1. AcBr6In2K (space group R3, no. 146): r2SCAN+rVV10 formation energy relative to the convex hull 96 meV atom⁻¹, E_coh per atom 3.46 eV/atom, ρ_calc 4.21 g/cm^3, ΔE_f with SOC -1.554 eV/atom
2. Cl12InK2ScZn2 (space group C2, no. 5): HSE06 ΔE_mix vs. P312 KZnInCl6 and P312 KZnScCl6 -0.027 meV atom⁻¹
3. Ce3ThPu2P6 (space group C2/m): r2SCAN average volume per atom 25.4 A^3/atom
4. F5NaTe (space group Pnma, no. 62): r2SCAN (remark: without LO-TO splitting) highest phonon wavenumber at q = 0 (without LO–TO splitting) 626 cm⁻¹
5. lead selenide (111) (Fm-3m)/Bi2Te2S(0001) (R-3m) heterojunction: r2SCAN+rVV10 with HSE06 band edges VBO (PbSe − Bi2Te2S) 1.14 eV, CBO (PbSe − Bi2Te2S) 1.22 eV
6. Mn4Co3 (space group R-3): r2SCAN average energy of a set of vacancies 2.49 eV
7. PtSbSi (space group Pbca, no. 61): r2SCAN (remark: without LO-TO splitting) highest phonon wavenumber at q = 0 (without LO–TO splitting) 435 cm⁻¹
8. IrZn4 (space group C2/c, no. 15): r2SCAN elastic stiffness C44 37.6 GPa, elastic stiffness C55 49.4 GPa, elastic stiffness C66 57.9 GPa, elastic stiffness C15 -18.0 GPa, elastic stiffness C25 -3.1 GPa, elastic stiffness C35 0.6 GPa
9. AlEr2 (space group Pnma, no. 62): r2SCAN Bader volume averaged over Er sites 20.8 Å3, Bader volume averaged over Al sites 34.4 Å3
10. As4S3Se2 (space group C2/c, no. 15), -1.2% uniaxial strain along [100]: r2SCAN+D3(BJ) (remark: doubtful) hole eff. mass (directional harmonic avg.) 0.462 m_e
11. Ru3ScTi2 (space group P4/mmm, no. 123): r2SCAN computed energy band gap 0.00 eV
12. Rh2Si4Zr3 (space group C2/m, no. 12): r2SCAN R(450 nm) 47 %, R(550 nm) 50 %, R(633 nm) 55 %, R(650 nm) 55 %